Calculated properties

1. K₂InH₅ [#123]: vdW-DF-cx unit-cell volume (8 atoms) 141.2 Å³